{"formula": "Sc6TeSe3", "sg": "P21/m", "xc": "r2SCAN meta-GGA", "density [g/cc]": 4.71}
{"formula": "Ir2Pt7", "sg": "P-31m", "xc": "SevenNet-0 (machine-learned potential)", "formation enthalpy [eV/atom]": 0.04}
{"formula": "BaPd2Zn2", "sg": "Fddd", "xc": "r2SCAN meta-GGA", "average Bader charge of Ba [e]": 1.31, "average Bader charge of Pd [e]": -0.77, "average Bader charge of Zn [e]": 0.12}
{"formula": "Fe2As2N3Br3", "sg": "P1", "xc": "evGW0@r2SCAN", "calculated band gap Eg [eV]": 1.20}
{"formula": "InGaAs (In content 31.25%)/Al0.5Ga0.5As0.5Sb0.5 interface, strained to In0.375Al0.625As (001)", "xc": "HSE06 + SOC", "Ec(Al0.5Ga0.5As0.5Sb0.5) - Ec(In0.3125Ga0.6875As) [eV]": 0.941, "Ev(In0.3125Ga0.6875As) - Ev(Al0.5Ga0.5As0.5Sb0.5) [eV]": -0.204, "calculated band gap Eg of In0.3125Ga0.6875As [eV]": 0.719, "calculated band gap Eg of Al0.5Ga0.5As0.5Sb0.5 [eV]": 1.46}
{"formula": "Ba2MgAg4Ge3", "sg": "P-4m2", "xc": "r2SCAN meta-GGA", "absolute value of eQV_zz/h at the magnesium nucleus [MHz]": 5.93, "frequency of the uppermost Mg NQR line [MHz]": 1.78}
{"formula": "(10-11)-oriented ordered Sc1.5In0.5N surface", "sg": "P6_3/mmc", "xc": "r2SCAN meta-GGA", "surface energy σ [J m-2]": 1.49}
{"formula": "aluminum thiophosphate", "sg": "P2_1/c", "xc": "r2SCAN+rVV10", "calculated monolayer energy gap [eV]": 2.82}